chalcopyrite SnBeP2, phosphorus-site vacancy (VP)
functional: r²SCAN with HSE06 band edges
E_ZPL (electron capture, initial charge +1): 0.97 eV
relaxation energy for electron capture in charge state +1: 0.21 eV
mean phonon energy of the q → q − 1 electron-capture transition with q = +1: 30 meV
lower bound on the Huang–Rhys factor S for electron capture in charge state +1: 6.9
classical electron capture barrier ΔEb (initial charge +1): 0.70 eV
peak emission energy Eem for electron capture at charge +1 (if radiative): 0.76 eV